Crystal & Symmetry & Method & Result \\
\hline
Li$_{2}$SbTe & Amm2 & r2SCAN & volume of the conventional unit cell 199.4 Å³; number of formula units Z 2 \\
CuTiGeAs & P4/nmm & r2SCAN & volume of the conventional unit cell 121.3 Å³; number of formula units Z 2 \\
NbSc$_{2}$KO$_{6}$ & R3 & LDA & volume of the conventional unit cell (hexagonal axes) 364.9 Å³; number of formula units Z 3; volume per atom 12.16 Å³ \\
NpK$_{3}$Br$_{6}$ & P2$_{1}$/c & r2SCAN+rVV10 & volume of the conventional unit cell 712.6 Å³; number of atoms in the cell 20 \\
TaRhCoCu & F-43m & HISS & volume of the conventional unit cell (Z = 4) 209.0 Å³ \\
ordered Cs$_{0.5}$K$_{1.5}$AuBi & Pm & r2SCAN & volume of the conventional unit cell 303.4 Å³; number of atoms in the cell 8 \\
orthorhombic tridymite (SiO$_{2}$) & C222$_{1}$ & non-SCC DFTB (tight binding) & volume of the conventional unit cell (24 atoms) 333.8 Å³ \\
RhRuHf$_{2}$ & Fm$\bar{3}$m & TM & volume of the conventional unit cell (16 atoms) 268.6 Å³ \\
Mg2TiGeO6 & R3 & PET-OMat-S (machine-learned potential) & volume of the conventional unit cell (hexagonal axes) 310.0 Å³; number of atoms in the cell 30 \\
orthorhombic PdS$_{2}$ & - & rev-vdW-DF2 & volume of the conventional unit cell 229.8 Å³; number of formula units Z 4 \\
ordered Zr$_{0.5}$Ti$_{0.5}$Si & Pmmm & MACE-MPA-0 (machine-learned potential) & volume of the conventional unit cell (4 atoms) 66.20 Å³; volume per atom 16.55 Å³ \\
Sn$_{4}$AuAg$_{3}$Sb$_{4}$ & P$\bar{4}$3m & AM05 & volume of the conventional unit cell (12 atoms) 305.5 Å³ \\
Ga$_{2}$AuPdCa & I$\bar{4}$m2 & r2SCAN & volume of the conventional unit cell 196.4 Å³; number of atoms in the cell 10; volume per atom 19.64 Å³ \\
Al3PAs2 & P3m1 & HSE06 & volume of the conventional unit cell 264.5 Å³; number of formula units Z 2 \\
ordered Hf$_{0.5}$Ti$_{0.5}$S$_{2}$ & P2/m & PBE+D3(BJ) & volume of the conventional unit cell 118.7 Å³; number of atoms in the cell 6; volume per atom 19.79 Å³ \\
GeBiSbS$_{4}$ & I$\bar{4}$m2 & PET-OMat-S (machine-learned potential) & volume of the conventional unit cell (Z = 2) 339.3 Å³ \\